Computed values

r2SCAN run on HfRhSi (space group #62) finished: D_calc = 10.97 g/cm3, atomization energy per atom = 6.61 eV per atom, N(EF) = 0.64 per eV per atom
PBE run on Cs3K2NaSb2 (space group Pmc21) finished: D_calc = 3.21 g/cm3, formation energy ΔEcp relative to the most competing phases = 8 meV per atom, atomization energy per atom = 1.70 eV per atom